Computed values

We ran HSE on tetragonal CuMg4O5 in #139 and found that its optical permittivity ε_opt is 3.52, its real part of the refractive index is 1.88, its optical birefringence is 0.013, its below-gap reflectance is 0.093 and its high-frequency polarizability α∞ is 10.1 Å³ per formula unit.
We ran r²SCAN on hexagonal Zr6GaBi2 in #189 and found that its resistivity temperature coefficient α at room temperature is 0.36 % per K, its ρ(77 K) is 9.2 μΩ-cm, its 300 K resistivity of a 8 nm line along the most conductive of the three axes is 45 μΩ-cm, its current-weighted MFP at room temperature is 8.6 nm, its τ_Drude (300 K) is 25 fs and its electronic thermal conductivity LσT at room temperature (Wiedemann–Franz) is 13 W/m·K.
When K2Sn2O3 in I213 is calculated with r2SCAN + spin-orbit coupling, the Seebeck coefficient α at 900 K without doping is 403 μV/K.
When trigonal Cu2ScInO4 in #164 (T = 600 K) is calculated with r²SCAN, the lattice heat conductivity is 10 W/m·K, the isotope-pure lattice thermal conductivity (LTC) is 10 W/m·K, the κL at 100 nm grain size is 6.3 W/m·K, the phonon thermal diffusivity is 3.4 mm²/s, the CV is 2.94 MJ/(m³ K) and the heat-capacity-weighted anharmonic linewidth (% of frequency) is 3.0.